DFT results

When double perovskite Ba2HoRuO6 (T/K = 600) is calculated with DFT-r2SCAN, the phonon frequency below which 50% of the heat is carried for a grain size of 100 nm is 112 1/cm and the phonon frequency below which 90% of the heat is carried for a grain size of 100 nm is 250 1/cm.
When BaLu2O4 (Pnma) (at 300 K) is calculated with DFT-r2SCAN, the phonon frequency below which 50% of the heat is carried for a grain size of 100 nm is 84 1/cm and the phonon frequency below which 90% of the heat is carried for a grain size of 100 nm is 147 1/cm.